Calculated properties

1. Sr2MgReO6 (C2/m): r²SCAN abs. cross section per particle volume (small sphere in water, 400–700 nm) 0.39 μm²/μm³, abs. cross section per particle volume (small sphere in water, 700–1350 nm) 1.1 μm²/μm³
2. YZrNi4Ga2 (P-6m2): r²SCAN abs. cross section per particle volume (small sphere in water, 400–700 nm) 18 μm²/μm³, abs. cross section per particle volume (small sphere in water, 700–1350 nm) 6.0 μm²/μm³
3. SnAg (Cmcm): r²SCAN abs. cross section per particle volume (small sphere in water, 400–700 nm) 11 μm²/μm³, abs. cross section per particle volume (small sphere in water, 700–1350 nm) 2.4 μm²/μm³
4. Sc2Th (R-3m): r²SCAN abs. cross section per particle volume (small sphere in water, 400–700 nm) 12 μm²/μm³, abs. cross section per particle volume (small sphere in water, 700–1350 nm) 4.0 μm²/μm³
5. InPdCoZr (F-43m): r²SCAN abs. cross section per particle volume (small sphere in water, 400–700 nm) 14 μm²/μm³, abs. cross section per particle volume (small sphere in water, 700–1350 nm) 5.9 μm²/μm³
6. In2Mg5Ca (Immm): r²SCAN abs. cross section per particle volume (small sphere in water, 400–700 nm) 10 μm²/μm³, abs. cross section per particle volume (small sphere in water, 700–1350 nm) 3.1 μm²/μm³
7. Pd5SrAs2 (Immm): r²SCAN abs. cross section per particle volume (small sphere in water, 400–700 nm) 22 μm²/μm³, abs. cross section per particle volume (small sphere in water, 700–1350 nm) 8.1 μm²/μm³
8. ZnCo2Ta2 (P4/mbm): r²SCAN abs. cross section per particle volume (small sphere in water, 400–700 nm) 9.2 μm²/μm³, abs. cross section per particle volume (small sphere in water, 700–1350 nm) 4.4 μm²/μm³
9. Rh6SrSb3As (P-6m2): r²SCAN abs. cross section per particle volume (small sphere in water, 400–700 nm) 14 μm²/μm³, abs. cross section per particle volume (small sphere in water, 700–1350 nm) 4.8 μm²/μm³
10. Fe6Zn2B (Fm-3m): r²SCAN abs. cross section per particle volume (small sphere in water, 400–700 nm) 17 μm²/μm³, abs. cross section per particle volume (small sphere in water, 700–1350 nm) 4.8 μm²/μm³
11. TaNb2Pd (Cmmm): r²SCAN abs. cross section per particle volume (small sphere in water, 400–700 nm) 13 μm²/μm³, abs. cross section per particle volume (small sphere in water, 700–1350 nm) 3.3 μm²/μm³
12. TiRhPdSe4 (Cm): r²SCAN abs. cross section per particle volume (small sphere in water, 400–700 nm) 18 μm²/μm³, abs. cross section per particle volume (small sphere in water, 700–1350 nm) 5.3 μm²/μm³